DFT results

compound & symmetry & system & method & remark & result & measured \\
\hline
MnCr2Te6 & C2/m & - & r2SCAN+rVV10 & - & plasma frequency 3.53 eV; rms electron group velocity at E$_{F}$ 6.13 ×10⁵ m/s; product of electrical resistivity ρ and carrier mean free path λ 25.2 ×10⁻¹⁶ Ω m²; plasma frequency along the direction where it is lowest 2.78 eV; maximum Drude plasma frequency 4.17 eV; ρλ product along the best axis 18.0 ×10⁻¹⁶ Ω m² & - \\
Mg1 O1 & - & vacancy-vacancy pair (V$_{\mathrm{Mg}}$–V$_{\mathrm{O}}$) & HSE06 hybrid DFT & - & M$_{tot}$ (q = +1) 1 μ_B; M$_{tot}$ (q = 0) 0 μ_B; M$_{tot}$ (q = -1) 1 μ_B; M$_{tot}$ (q = -2) 0 μ_B & - \\
Ba2 O8 Si2 Ti1 & #100 & substitutional Al impurity at the Ti site (Al$_{\mathrm{Ti}}$) & r2SCAN with HSE06 band edges & further charges may be stable & unpaired electron count at charge +3 0.00; unpaired electron count at charge +2 1; unpaired electron count at charge 0 1; unpaired electron count at charge -1 0.00 & - \\
post-perovskite CaRuO$_{3}$ & - & - & r2SCAN meta-GGA & - & m$_{e}$* along c 0.66 m₀; electron effective mass m$_{e}$* along the a direction 1.3 m₀; electron effective mass along the b axis 14 m₀ & - \\
BaTm2S4 & Pnma & at 300 K & r2SCAN+rVV10 & - & phonon frequency below which 50% of the heat is carried 43 cm-1; phonon frequency below which 90% of the heat is carried 104 cm-1 & - \\
NaSn(C$_{2}$O$_{4}$)F·H$_{2}$O & #2 & mobile holes (h⁺) & r2SCAN + SOC & - & S (300 K, doping 1e+18 cm⁻³) 622 μV K⁻¹; S (300 K, doping 1e+19 cm⁻³) 424 μV K⁻¹; S (300 K, doping 1e+20 cm⁻³) 232 μV K⁻¹; S (300 K, doping 1e+21 cm⁻³) 68 μV K⁻¹ & - \\
S5 Se1 Sr6 & #12 & H interstitial defect (H$_{\mathrm{i}}$), under the most favorable growth conditions for the defect & r2SCAN+rVV10 with HSE06 band edges & - & formation energy E$_{f}$ of the defect with charge +1 for a Fermi level at the top of the valence band 0.02 eV; formation energy E$_{f}$ of the defect with charge -1 for a Fermi level at the top of the valence band 4.12 eV & - \\
Co1 Mo1 Ni3 & #8 & - & r2SCAN meta-GGA & - & magnetic moment per atom 0.44 Bohr magnetons per atom & - \\
ordered BeTe$_{0.75}$Se$_{0.25}$ & #121 & (102) facet & r2SCAN meta-GGA & - & r2SCAN energy change on adsorption of CH$_{4}$ without dissociation -0.07 eV & - \\
N2 Sc1 Zr1 & #123 & - & DFT (PBEsol) & - & DOS within ~0.2 eV of E$_{F}$ 0.219 states/eV per atom; Fermi velocity averaged over the Fermi surface 8.835 10⁵ m/s & - \\
Fr3Cu3Ta2S8 & C2 & - & r2SCAN+rVV10 & - & Ta–S nearest-neighbor distance 2.26 Å; Cu–S nearest-neighbor distance 2.32 Å; Fr–S nearest-neighbor distance 3.48 Å & - \\
LaBiO2Te & I4mm & - & SCAN+rVV10 & - & heat of formation -2.10 eV atom⁻¹ & - \\
Mg1 Ni4 O8 & #166 & - & r2SCAN+U, at 300 K with vibrations & - & V(300 K) from r2SCAN+U including phonons 10.50 A^3/atom & - \\
Remeika phase Sm$_{3}$Ir$_{4}$Sn$_{13}$ & - & Mössbauer signal from 193Ir nuclei & r2SCAN meta-GGA & - & Ir Mössbauer isomer shift with respect to iridium metal -0.59 mm/s & - \\
Ca2 Cu1 F8 Sr1 & #2 & - & r2SCAN meta-GGA & - & 300 K effective density of valence-band states N$_{V}$ 6.8e+20 cm^-3; energy offset ΔE to the next same-spin valence band 0.38 eV; energy offset to the valence-band maximum of the other spin channel 0.33 eV & - \\
K4 Na2 O6 Te1 & #14 & 300 K & r2SCAN meta-GGA & - & κ$_{ph}$ ∥ a 1.4 W/(m·K); κ$_{L}$ along b 1.4 W/(m·K); phonon thermal conductivity parallel to c 1.6 W/(m·K) & - \\
Dy2O2(SO4) & C2/c & - & r2SCAN+rVV10 & - & crystallographic density D$_{x}$ 7.25 g/cm3; decomposition energy (negative if stable) -86 meV atom⁻¹ & - \\
chalcopyrite AgInTe$_{2}$(110)/monoclinic B$_{4}$C(010) & - & - & r2SCAN+rVV10 & - & shortest interfacial contact distance 2.17 Å; interface dipole Δ 0.41 eV & - \\
InAl3P4 & P-43m & In vacancy & HSE06 hybrid DFT & - & (2-/3-) CTL above the VBM 1.74 eV; (2-/3-) CTL below the CBM 0.67 eV & - \\
CrSb2S6 & C2/m & - & r2SCAN+rVV10 & - & N(E$_{F}$) with SOC 0.26 per eV per atom & - \\
Co2 Sn3 & #194 & - & r2SCAN meta-GGA & - & Weiss constant θ 153 K & - \\
TlSrF5 & C2/c & - & r2SCAN meta-GGA & without LO-TO splitting & top zone-centre optical mode 449 cm-1 & - \\
As2 Sr3 & #63 & - & r2SCAN meta-GGA & - & heat of formation -1.30 eV atom⁻¹ & As2 Sr3 (phase not stated): formation enthalpy -147.3 kcal/mol, or -1.278 eV/atom (298 K) \\
MgTe & F-43m & Br substituting for Te, 1 in 27 & r2SCAN meta-GGA & doubtful & cell spin magnetic moment 0.000 μ_B; maximum spin magnetic moment on a single atom 0.000 μ_B & - \\